DFT results

TlPtSe (P213) / r2SCAN / cell volume: 266.3 Å³ / number of atoms in the cell: 12
rhombohedral Ta3Nb4Co6 (R-3m) / PBEsol / volume of the unit cell (hexagonal axes, 39 atoms): 539.9 Å³
orthorhombic ZrS2 (zirconium disulfide) (Pnnm) / PBE / conventional cell volume (Z = 2): 137.6 Å³
monoclinic Cd5ZnSSe5 (Pm) / PBE / unit cell volume (12 atoms): 336.5 Å³ / volume per atom: 28.04 Å³
trigonal FeHgSn2 (P-3m1) / r2SCAN / volume of the unit cell (Z = 1): 91.32 Å³
M'-type yttrium tantalate / r2SCAN+D3 / volume of the conventional unit cell: 145.8 Å³ / number of atoms in the cell: 12
Rh4Pd3PtO8 (R-3m) / MACE-MPA-0 (machine-learned potential) / volume of the conventional unit cell (hexagonal axes, Z = 3): 603.3 Å³
SrAu2Te2 (I4/mmm) / vdW-DF3-opt2 / unit cell volume: 265.7 Å³ / number of atoms in the cell: 10
cubic Ti2O3 (titanium(III) oxide) (Ia-3) / r2SCAN / cell volume (Z = 16): 856.8 Å³
monoclinic LuScAu2O6 (P2/m) / PET-MAD-S 1.6 (machine-learned potential) / unit cell volume (Z = 1): 134.6 Å³
CdInSbTe (Pmn21) / HSE06+D3 / volume of the conventional unit cell (8 atoms): 267.5 Å³
Hf2TiSnO8 (Cm) / PBEsol / volume of the conventional unit cell (24 atoms): 316.9 Å³ / volume per atom: 13.21 Å³
trigonal CdHg5S2Te4 (P3m1) / Stillinger-Weber (force field) / unit cell volume: 366.7 Å³ / number of formula units Z: 1 / volume per atom: 30.56 Å³
Ca3Hg2P4 (C2/m) / PET-OMAD-S (machine-learned potential) / cell volume V: 384.1 Å³ / number of atoms in the cell: 18
hexagonal ordered Co2Si0.5Ge0.5 (P-6m2) / MACE-MPA-0 (machine-learned potential) / volume of the unit cell: 67.51 Å³ / number of atoms in the cell: 6 / volume per atom: 11.25 Å³
CdGa2O2 (Cmc21) / r2SCAN / cell volume V (20 atoms): 393.2 Å³
NaGeOsO5 (C2/c) / r2SCAN / conventional cell volume: 387.8 Å³ / number of formula units Z: 4 / volume per atom: 12.12 Å³
monoclinic B6N5As (Cm) / rev-vdW-DF2 / volume of the unit cell (24 atoms): 275.3 Å³
orthorhombic Hf2WTiSi4 (Pmm2) / r2SCAN / volume of the unit cell: 130.5 Å³ / number of formula units Z: 1
orthorhombic LaCu6Ag6 (Immm) / r2SCAN / unit cell volume: 415.5 Å³ / number of formula units Z: 2
Pb2CdS2Se (P3m1) / LAK / volume of the conventional unit cell (Z = 1): 160.5 Å³
monoclinic KSbS2 (Cc) / r2SCAN+rVV10 / cell volume V: 445.3 Å³ / number of formula units Z: 4 / volume per atom: 27.83 Å³
monoclinic Mn5O8 (C2/m) / r2SCAN+U / volume of the conventional unit cell (Z = 2): 273.3 Å³
triclinic Au5AsS4 (P-1) / PBEsol / cell volume V: 194.6 Å³ / number of formula units Z: 1 / volume per atom: 19.46 Å³
orthorhombic InGa2P3 (Cmc2_1) / PBE / volume of the unit cell: 541.9 Å³ / number of atoms in the cell: 24
hexagonal Ta3VS6 (P6_322) / r2SCAN+rVV10 / volume of the unit cell: 348.2 Å³ / number of atoms in the cell: 20 / volume per atom: 17.41 Å³
tetragonal ZrCuAl2 (P4/mmm) / r2SCAN / volume of the conventional unit cell (Z = 1): 64.88 Å³
AlB2-type TaB2 (P6/mmm) / LDA / unit cell volume (Z = 1): 26.55 Å³ / volume per atom: 8.850 Å³
orthorhombic CaMnGe2O7 (Ama2) / PBE+U / unit cell volume (44 atoms): 613.4 Å³
orthorhombic Cr3Cu (Cmmm) / PBEsol / unit cell volume (Z = 2): 89.83 Å³
monoclinic Cd4Zn2S3Te3 (Cm) / PET-OMat-S (machine-learned potential) / unit-cell volume (24 atoms): 688.2 Å³ / volume per atom: 28.67 Å³
HfTiN2 (Pmmn) / r2SCAN / unit cell volume: 84.98 Å³ / number of formula units Z: 2